Calculated properties

Sr3MgO4 (Pm-3m) by rigid-ion Morse (force field) (remark: doubtful: the cell and its end members may not have kept one structure) -> mixing energy relative to SrO and MgO in the Fm-3m structure 214.1 meV/atom